| crystal | space group | functional | result |
|---|---|---|---|
| Sc₄SbSeBr₄ | P3m1 | r2SCAN | volume of the unit cell (10 atoms) 265.8 Å³; volume per atom 26.58 Å³ |
| ReTe₂ (rhenium ditelluride) | Pa-3 | PBE | unit cell volume 282.9 Å³; number of atoms in the cell 12; volume per atom 23.58 Å³ |